Compound  Symmetry  Theory  Result
V₄Co₃AgO₁₂  No. 12  PBE+U  unit cell volume 411.2 Å³; number of atoms in the cell 40; volume per atom 10.28 Å³
MgAu₇Al₂  No. 139  r²SCAN  volume of the unit cell (Z = 2) 359.0 Å³; volume per atom 17.95 Å³
A15 Ta3Au  Pm-3n  GGA-PBEsol  unit cell volume (Z = 2) 138.7 Å³
rock-salt CaO  Fm-3m  vdW-DF  cell volume V (8 atoms) 116.8 Å³
LuSF  No. 166  r²SCAN  cell volume (hexagonal axes, Z = 6) 329.2 Å³
β-tungsten monoboride  -  PET-OMAD-S (machine-learned potential)  volume of the conventional unit cell (Z = 4) 82.29 Å³
tetragonal thallium indium diselenide  No. 140  r2SCAN+rVV10  unit cell volume (Z = 4) 447.0 Å³
Mo2Ru  Fd-3m  r²SCAN  unit cell volume 370.8 Å³; number of atoms in the cell 24
Na₂LiBiO₄  No. 187  GGA-PBE  cell volume (8 atoms) 114.5 Å³; volume per atom 14.31 Å³
Ca₂PbCl₆  No. 163  r2SCAN+D3(BJ)  unit-cell volume 515.1 Å³; number of atoms in the cell 18
SrMg5SeS5  P1  PET-OMAD-S (machine-learned potential)  cell volume V 232.3 Å³; number of atoms in the cell 12; volume per atom 19.36 Å³
K3Na2Cl5  Immm  PET-MAD-S 1.6 (machine-learned potential)  volume of the unit cell 548.5 Å³; number of atoms in the cell 20
In7Ga3Sn  I4mm  r²SCAN  volume of the unit cell 531.7 Å³; number of atoms in the cell 22
Nb₆AlGa  No. 200  r²SCAN  conventional cell volume 138.4 Å³; number of formula units Z 1; volume per atom 17.29 Å³
BaPd₂P₄  No. 139  HISS+SOC  volume of the conventional unit cell 276.1 Å³; number of formula units Z 2
Zn₂HgSeTe₂  No. 8  GGA-PBEsol  unit cell volume (12 atoms) 334.9 Å³
Ga₅Ge₃  No. 12  r²SCAN  conventional cell volume (64 atoms) 1374 Å³
Li₂NdMn₃  No. 191  GGA-PBE  unit cell volume (18 atoms) 318.8 Å³
LiAg₃TiSe₃S  No. 160  r²SCAN  cell volume (hexagonal axes) 673.5 Å³; number of formula units Z 3
Zr4Mn3Fe3Ni2  P-6m2  r²SCAN  unit cell volume (Z = 1) 184.7 Å³
Ca₆W₂N₆O  No. 148  r2SCAN+rVV10  cell volume (hexagonal axes) 727.2 Å³; number of atoms in the cell 45; volume per atom 16.16 Å³
V₄As₂CN  No. 164  GGA-PBEsol  volume of the conventional unit cell 91.58 Å³; number of formula units Z 1
β-InGaO₃  -  r²SCAN  cell volume (20 atoms) 246.8 Å³
MoAu₄  No. 166  EAM (force field)  cell volume V (hexagonal axes, 15 atoms) 255.6 Å³; volume per atom 17.04 Å³